First-principles data

When Pr3Si2O8Cl (#15) is calculated with r²SCAN, the S_vib at 50 K is 24 J/(mol K), the S_vib at 100 K is 81 J/(mol K), the S_vib at 200 K is 195 J/(mol K), the S_vib at 298 K is 287 J/(mol K), the S_vib at 600 K is 489 J/(mol K) and the S_vib at 1000 K is 655 J/(mol K).
When Pd2Pt3Zn4 (#164) is calculated with r²SCAN, the ΔE_hull is 44 meV atom⁻¹, the cohesive energy is 4.00 eV atom⁻¹, the density of states at the Fermi level is 0.24 per eV per atom, the γ_bare is 5.22 mJ/(mol K²), the D_calc is 13.73 g/cc and the DFT+SOC formation energy is -0.516 eV atom⁻¹.
We ran PBEsol+DMFT on MnFe4Al3 (P4/mmm) and found that its electronic specific heat coefficient is 63.944 mJ/(mol K²).
When YbCd(OH)2Br2 (#156) is calculated with r2SCAN+rVV10, the ΔE_hull is 67 meV atom⁻¹, the cohesive energy is 3.77 eV atom⁻¹, the density of states at the Fermi level is 0.40 per eV per atom, the γ_bare is 7.60 mJ/(mol K²), the D_calc is 5.98 g/cc and the DFT+SOC formation energy is -1.649 eV atom⁻¹.
When SrRh4As12 (Im-3) is calculated with r²SCAN, the ΔE_hull is 47 meV atom⁻¹, the cohesive energy is 3.97 eV atom⁻¹, the density of states at the Fermi level is 0.54 per eV per atom, the γ_bare is 21.6 mJ/(mol K²) and the D_calc is 7.29 g/cc.
When Ag3FeV2O8 (#15) is calculated with r2SCAN+U, the Cv(50 K) is 78 J/(mol K), the Cv(100 K) is 150 J/(mol K), the Cv(200 K) is 234 J/(mol K), the Cv(298 K) is 276 J/(mol K), the Cv(600 K) is 325 J/(mol K) and the Cv(1000 K) is 340 J/(mol K).
When CaFe4Ga8 (#139) is calculated with r²SCAN, the ΔE_hull is 39 meV atom⁻¹, the cohesive energy is 3.54 eV atom⁻¹, the density of states at the Fermi level is 0.47 per eV per atom, the γ_bare is 14.6 mJ/(mol K²) and the D_calc is 6.99 g/cc.
When AgScHfS4 (Imma) is calculated with r²SCAN, the S_vib at 50 K is 27.3 J/(mol K), the S_vib at 100 K is 74.2 J/(mol K), the S_vib at 200 K is 157.5 J/(mol K), the S_vib at 298 K is 218.4 J/(mol K), the S_vib at 600 K is 334.6 J/(mol K) and the S_vib at 1000 K is 422.8 J/(mol K).
When HfFeP (#62) is calculated with PBEsol+DMFT, the electronic specific heat coefficient is 7.362 mJ/(mol K²).
When KBa15Sr7GdAs16 (#1) is calculated with a learned potential, harmonic, at constant volume, without any electrons' part, on a structure that the potential relaxed and DFT didn't, the MLIP harmonic CV(298 K) is 976 J/(mol K).
When Ti3NbC (#12) is calculated with r2SCAN, harmonic, at constant volume, the harmonic heat capacity at 298 K by r2SCAN is 105.5 J/(mol K).
When amorphous Al55Si45 oxynitride with 6% N is calculated with r2SCAN+rVV10 (remark: a learned potential made the glass), the phonon entropy Sph (T = 300 K) is 1.64 k_B per atom and the zero-point energy (ZPE) is 97.9 meV atom⁻¹.
We ran PBEsol+DMFT on NiPd8In5 (#38) and found that its electronic specific heat coefficient is 18.07 mJ/(mol K²).
When MgZn12 (I4/mmm) is calculated with r²SCAN, the ΔE_hull is 36 meV atom⁻¹, the cohesive energy is 1.50 eV atom⁻¹, the density of states at the Fermi level is 0.25 per eV per atom, the γ_bare is 7.5 mJ/(mol K²) and the D_calc is 6.89 g/cc.
When Gd2NBr2 (#164) is calculated with r2SCAN+rVV10, the ΔE_hull is 0.0 meV atom⁻¹, the cohesive energy is 5.21 eV atom⁻¹, the density of states at the Fermi level is 0.23 per eV per atom, the γ_bare is 2.70 mJ/(mol K²) and the D_calc is 7.04 g/cc.
We ran PBEsol+DMFT on a (100) thin film of HfMn2P2 (~8 Å thick, indexed on the ordered crystal's axes, outermost Mn replaced by Re) and found that its electronic specific heat coefficient is 10.175 mJ/(mol K²).